Within r²SCAN + spin-orbit coupling, Zn2CaF6 (P-31m, no. 162) is found to have a hole-band spin splitting of 0.00 meV, a valence-band linear Rashba/Dresselhaus spin-splitting coefficient of 0.00 eV Å, a CB spin splitting of 0.00 meV and a conduction-band spin-splitting constant α of 0.00 eV Å.
Within r²SCAN + spin-orbit coupling, K3CdZn2F9 (P-3m1) is found to have a hole-band spin splitting of 0.00 meV, a valence-band linear Rashba/Dresselhaus spin-splitting coefficient of 0.00 eV Å, a CB spin splitting of 0.00 meV and a conduction-band spin-splitting constant α of 0.00 eV Å.
KNa2MgH5 (Immm) was studied in r²SCAN + spin-orbit coupling, where its hole-band spin splitting equals 0.00 meV, its valence-band linear Rashba/Dresselhaus spin-splitting coefficient equals 0.00 eV Å, its CB spin splitting equals 0.00 meV and its conduction-band spin-splitting constant α equals 0.00 eV Å.
Al4PbO7 (Pmn21, no. 31) was studied in r²SCAN + spin-orbit coupling, where its hole-band spin splitting equals 0.00 meV, its CB spin splitting equals 25 meV and its conduction-band spin-splitting constant α equals 0.30 eV Å.
Within r²SCAN + spin-orbit coupling, C11H21NO4 (P21, no. 4) is found to have a hole-band spin splitting of 1 meV and a CB spin splitting of 0.00 meV.
C10H10O2S2 (C2/c) was studied in r²SCAN + spin-orbit coupling, where its hole-band spin splitting equals 0.00 meV, its valence-band linear Rashba/Dresselhaus spin-splitting coefficient equals 0.00 eV Å, its CB spin splitting equals 0.00 meV and its conduction-band spin-splitting constant α equals 0.00 eV Å.
Within r²SCAN + spin-orbit coupling, trirubidium arsenide (P63/mmc, no. 194) is found to have a hole-band spin splitting of 0.00 meV, a valence-band linear Rashba/Dresselhaus spin-splitting coefficient of 0.00 eV Å, a CB spin splitting of 0.00 meV and a conduction-band spin-splitting constant α of 0.00 eV Å.
C8H13ClN2O4Pd (P21/m, no. 11) was studied in r²SCAN + spin-orbit coupling, where its hole-band spin splitting equals 0.00 meV, its valence-band linear Rashba/Dresselhaus spin-splitting coefficient equals 0.00 eV Å, its CB spin splitting equals 0.00 meV and its conduction-band spin-splitting constant α equals 0.00 eV Å.
Ta2Zn4O9 (Pbcn, no. 60) was studied in r²SCAN + spin-orbit coupling, where its hole-band spin splitting equals 0.00 meV, its valence-band linear Rashba/Dresselhaus spin-splitting coefficient equals 0.00 eV Å, its CB spin splitting equals 0.00 meV and its conduction-band spin-splitting constant α equals 0.00 eV Å.
Within r²SCAN + spin-orbit coupling, Zn2RaO3 (I4/mmm, no. 139) is found to have a hole-band spin splitting of 0.00 meV, a valence-band linear Rashba/Dresselhaus spin-splitting coefficient of 0.00 eV Å, a CB spin splitting of 0.00 meV and a conduction-band spin-splitting constant α of 0.00 eV Å.
C11H9CuIN3O (P-1, no. 2) was studied in r²SCAN + spin-orbit coupling, where its hole-band spin splitting equals 0.00 meV, its valence-band linear Rashba/Dresselhaus spin-splitting coefficient equals 0.00 eV Å, its CB spin splitting equals 0.00 meV and its conduction-band spin-splitting constant α equals 0.00 eV Å.
Hg3(SO4)2(OH)2·H2O (C2/c) was studied in r²SCAN + spin-orbit coupling, where its hole-band spin splitting equals 0.00 meV, its valence-band linear Rashba/Dresselhaus spin-splitting coefficient equals 0.00 eV Å, its CB spin splitting equals 0.00 meV and its conduction-band spin-splitting constant α equals 0.00 eV Å.
Within r²SCAN + spin-orbit coupling, BaPoTeO6 (P312, no. 149) is found to have a hole-band spin splitting of 4 meV, a CB spin splitting of 42 meV and a conduction-band spin-splitting constant α of 0.35 eV Å.
NaKRb2H4 (Cmcm, no. 63) was studied in r²SCAN + spin-orbit coupling, where its hole-band spin splitting equals 0.00 meV, its valence-band linear Rashba/Dresselhaus spin-splitting coefficient equals 0.00 eV Å, its CB spin splitting equals 0.00 meV and its conduction-band spin-splitting constant α equals 0.00 eV Å.
Within r²SCAN + spin-orbit coupling, ZnInF5·7H2O (P-1) is found to have a hole-band spin splitting of 0.00 meV, a valence-band linear Rashba/Dresselhaus spin-splitting coefficient of 0.00 eV Å, a CB spin splitting of 0.00 meV and a conduction-band spin-splitting constant α of 0.00 eV Å.
KCe2CuS5 (I4/mcm) was studied in r²SCAN + spin-orbit coupling, where its hole-band spin splitting equals 0.00 meV, its valence-band linear Rashba/Dresselhaus spin-splitting coefficient equals 0.00 eV Å, its CB spin splitting equals 0.00 meV and its conduction-band spin-splitting constant α equals 0.00 eV Å.
CsK2ReO4 (I-4) was studied in r²SCAN + spin-orbit coupling, where its hole-band spin splitting equals 22 meV and its CB spin splitting equals 50 meV.
Within r²SCAN + spin-orbit coupling, PtBaTeO6 (P312, no. 149) is found to have a hole-band spin splitting of 180 meV and a CB spin splitting of 110 meV.
Li2ZnBr4 (Pnma) was studied in r²SCAN + spin-orbit coupling, where its hole-band spin splitting equals 0.00 meV, its valence-band linear Rashba/Dresselhaus spin-splitting coefficient equals 0.00 eV Å, its CB spin splitting equals 0.00 meV and its conduction-band spin-splitting constant α equals 0.00 eV Å.
Within r²SCAN + spin-orbit coupling, La2AsN (P2/c, no. 13) is found to have a hole-band spin splitting of 0.00 meV, a valence-band linear Rashba/Dresselhaus spin-splitting coefficient of 0.00 eV Å, a CB spin splitting of 0.00 meV and a conduction-band spin-splitting constant α of 0.00 eV Å.
C10H22Cl4N2Pt (P21/c, no. 14) was studied in r²SCAN + spin-orbit coupling, where its hole-band spin splitting equals 0.00 meV, its valence-band linear Rashba/Dresselhaus spin-splitting coefficient equals 0.00 eV Å, its CB spin splitting equals 0.00 meV and its conduction-band spin-splitting constant α equals 0.00 eV Å.
C17H18ClNO (P-1) was studied in r²SCAN + spin-orbit coupling, where its hole-band spin splitting equals 0.00 meV, its valence-band linear Rashba/Dresselhaus spin-splitting coefficient equals 0.00 eV Å, its CB spin splitting equals 0.00 meV and its conduction-band spin-splitting constant α equals 0.00 eV Å.
SrGe4O9 (P321) was studied in r²SCAN + spin-orbit coupling, where its hole-band spin splitting equals 9 meV and its CB spin splitting equals 0.00 meV.
PbO (Cmcm) was studied in r²SCAN + spin-orbit coupling, where its hole-band spin splitting equals 0.00 meV, its valence-band linear Rashba/Dresselhaus spin-splitting coefficient equals 0.00 eV Å, its CB spin splitting equals 0.00 meV and its conduction-band spin-splitting constant α equals 0.00 eV Å.